DFT results

## rhombohedral Al2Au4GaY [R-3m, #166]
r²SCAN results
cell volume per atom: 18.8 Å3/atom

## Sc2Se2Te [Immm], +1% biaxial strain in the (001) plane
LDA results
directionally averaged hole effective mass (harmonic mean): 0.204 m₀
strain-induced change in total energy: 1.938 meV/atom
avg. in-plane stress (+ = tension): 1.277 GPa

## monoclinic P2Se7 [P21/c, #14]
r2SCAN+rVV10 results
E_form: -0.04 eV/atom

## hexagonal AgGe2La2Zn [P-6m2, #187]
MACE-MPA-0 (machine-learned potential) results
remark: without LO-TO splitting
highest phonon wavenumber at q = 0 (without LO–TO splitting): 195 cm⁻¹

## rhombohedral Al3CoTa2 [R-3m, #166]
SevenNet-l3i5 (machine-learned potential) results
incompressibility: 169 GPa

## triclinic Cd4CoMo12O48Zn7 [P1, #1]
r2SCAN+U results
ρ: 1.78 g/cm^3
energy above the lowest-energy combination of other phases: 86 meV/atom

## ZrPt2Al4 [Pnma]
r²SCAN results
maximum ρλ over the transport axes: 60.8 ×10⁻¹⁶ Ω m²

## tetragonal AgInTe4Zn2 [I-42m, #121]
GW (G₀W₀@r2SCAN) results
calculated smallest direct gap: 1.65 eV
quasiparticle weight at the valence band maximum: 0.77
Z factor at the conduction band edge: 0.79
calculated E_gap with SO coupling: 1.42 eV
calculated minimum direct band gap with spin-orbit coupling: 1.42 eV

## tetragonal BiGaIn6 [P4/mmm, #123], +1.5% biaxial strain parallel to (100)
MACE-MPA-0 (machine-learned potential) results
strain-induced change in total energy: 0.069 meV/atom
avg. in-plane stress (+ = tension): 0.039 GPa

## Al0.375In0.625P/Al0.6875In0.3125P heterojunction (substrate: Al0.375In0.625P(001))
HSE06 + SOC results
VBM of the first layer relative to the second layer: 0.0253 eV
calculated bandgap of the second layer: 1.94 eV

## PdTeO3 [P21/m], +1% biaxial strain in the (001) plane, other dimensions held
DD-r2SCANH results
calculated smallest direct gap: 2.789 eV

## tetragonal GeIn3Pd4Sr2 [P-4m2, #115]
r²SCAN results
L*: 87
CIELAB a*: -2
CIELAB yellow-blue coordinate b*: 16
C*ab: 16

## Y4SbSe2 [Cmcm]
r2SCAN+rVV10 results
⟨q_Bader⟩(Y): 1.41 e
⟨q_Bader⟩(Sb): -2.09 e
⟨q_Bader⟩(Se): -1.78 e

## half-Heusler BiErPt
r²SCAN results
Im ε_inter at ħω = 3 eV: 16
Im ε_inter at ħω = 5 eV: 10

## CrP3O9 [P21/c]
r2SCAN+U results
energy above hull (E_hull): 0.0 meV/atom
ρ: 2.50 g/cm^3

## tetragonal indium(110)/trigonal cadmium metaarsenate (10-12)
r2SCAN+rVV10 results
shortest interfacial contact distance: 2.18 Å
interface dipole (ID): -1.29 eV

## MgCdS2 [P3m1]
HSE06 results
cell volume per atom: 24.1 Å3/atom

## tetragonal Co2DyGe2 [I4/mmm, #139]
r²SCAN results
Im ε_inter at ħω = 0.5 eV: 57
Im ε_inter at ħω = 0.75 eV: 30
Im ε_inter at ħω = 1 eV: 22
Im ε_inter at ħω = 1.25 eV: 18
Im ε_inter at ħω = 1.5 eV: 13
Im ε_inter at ħω = 2 eV: 13

## Li3AuO3 [P42/mnm], holes
r2SCAN + SOC results
Seebeck coefficient at 900 K and a carrier concentration of 1e+18 cm⁻³: 812 μV K⁻¹
Seebeck coefficient at 900 K and a carrier concentration of 1e+19 cm⁻³: 613 μV K⁻¹
Seebeck coefficient at 900 K and a carrier concentration of 1e+20 cm⁻³: 415 μV K⁻¹
Seebeck coefficient at 900 K and a carrier concentration of 1e+21 cm⁻³: 220 μV K⁻¹

## cubic BaOSr2 [Fd-3m, #227]
r2SCAN+rVV10 results
Ba 5p PDOS per atom integrated over occupied states: 6.0
mean energy of the filled barium 5p states measured from the Fermi level: -14.72 eV
O 2p PDOS per atom integrated over occupied states: 5.4
mean energy of the filled oxygen 2p states measured from the Fermi level: -3.36 eV

## amorphous Ta67Ti13Ge12Hf8 oxide
r2SCAN with HSE06's shift results
remark: a learned potential made the glass
calculated Tauc gap: 4.533 eV
real part of the refractive index at 633 nm: 2.127

## hexagonal GdO19Ta7 [P-6c2, #188]
r²SCAN results
electron effective mass in the ab plane: 5.7 m₀
me* along c: 1.4 m₀

## cubic magnesium hexafluorozirconate (MgZrF6) [Fm-3m, #225]
r2SCAN shifted to the HSE06 gap results
direct absorption edge (α = 10 μm⁻¹): 9.40 eV
α_direct at λ = 589 nm: 0.00 per μm
photovoltaic efficiency limit of a 0.5 μm film from direct optical transitions: 0.0 %

## tetragonal magnesium germanium arsenide (MgGeAs2) [I-42d, #122], germanium self-interstitial (Ge_i)
HSE06 results
remark: further charges may be stable
ZPL energy for hole capture by the +1 charge state: 0.87 eV
E_rel (h⁺ capture at q = +1): 0.30 eV
mean phonon energy of the q → q + 1 hole-capture transition with q = +1: 18 meV
Huang–Rhys factor (lower bound) for hole capture in the +1 charge state: 17.0
classical hole capture barrier (q = +1): 0.26 eV
vertical emission energy for radiative hole capture by the +1 state: 0.57 eV